1. Ta₂NbW [P4/mmm]: DFT-r2SCAN mean Bader charge (Ta) 0.32 e, mean Bader charge (Nb) 0.12 e, mean Bader charge (W) -0.77 e
2. Cu2CoTi3(PO4)6 [P1]: r²SCAN+U mean Bader charge (Cu) 1.37 e, mean Bader charge (Co) 1.54 e, mean Bader charge (Ti) 2.48 e, mean Bader charge (P) 3.90 e, mean Bader charge (O) -1.46 e
3. Pb₃Po₂At₂ [C2/m]: r²SCAN+rVV10 mean Bader charge (Pb) 0.69 e, mean Bader charge (Po) -0.59 e, mean Bader charge (At) -0.45 e
4. ScMnNiGe₂ [I4̄m2]: DFT-r2SCAN mean Bader charge (Sc) 1.59 e, mean Bader charge (Mn) 0.54 e, mean Bader charge (Ni) -0.35 e, mean Bader charge (Ge) -0.89 e
5. CsBr₄Cl [I4₁/amd]: r²SCAN+rVV10 mean Bader charge (Cs) 0.88 e, mean Bader charge (Br) -0.13 e, mean Bader charge (Cl) -0.38 e
6. Ag₂RhIn [P4/mmm]: DFT-r2SCAN mean Bader charge (Ag) -0.09 e, mean Bader charge (Rh) -0.45 e, mean Bader charge (In) 0.63 e
7. C₂₈H₂₂N₂Nd₂O₁₈ [P1̄]: r²SCAN+rVV10 mean Bader charge (N) -1.38 e, mean Bader charge (H) 0.30 e, mean Bader charge (Nd) 2.35 e, mean Bader charge (C) 0.51 e, mean Bader charge (O) -1.27 e
8. RhPd₇Pt₄ [P3̄m1]: DFT-r2SCAN mean Bader charge (Rh) 0.07 e, mean Bader charge (Pd) 0.05 e, mean Bader charge (Pt) -0.11 e
9. La3CuN [Pnma]: DFT-r2SCAN mean Bader charge (La) 1.20 e, mean Bader charge (Cu) -1.78 e, mean Bader charge (N) -1.82 e
10. Y₂Ru₂In [Immm]: DFT-r2SCAN mean Bader charge (Y) 1.59 e, mean Bader charge (Ru) -1.45 e, mean Bader charge (In) -0.28 e
11. PbYbF5 [C2/c]: DFT-r2SCAN mean Bader charge (Pb) 1.65 e, mean Bader charge (Yb) 2.35 e, mean Bader charge (F) -0.80 e
12. KNaTeCl₆ [P312]: r²SCAN+rVV10 mean Bader charge (K) 0.88 e, mean Bader charge (Na) 0.88 e, mean Bader charge (Te) 1.87 e, mean Bader charge (Cl) -0.60 e